Ag6ClF7 [R3] by r2SCAN meta-GGA → elastic constant (C15) -0.5 GPa
WMoS4 [Amm2], F on S's site, site 4d at 0 0.12 0.33, in the growth that favours it most by r2SCAN+rVV10 with HSE06 band edges → formation energy with Fermi level in mid gap 1.49 eV
Hg₂Ca [No. 191], (11-22) facet by r2SCAN+rVV10 → surface energy 0.8 J/m²
SnLaOS₂ [No. 129] by r2SCAN meta-GGA → field gradient Vzz (O) 1.36 ×10²¹ V/m², field gradient's asymmetry (O) 0.00, quadrupole coupling size (O) 0.841 MHz, highest NQR line (O) 0.252 MHz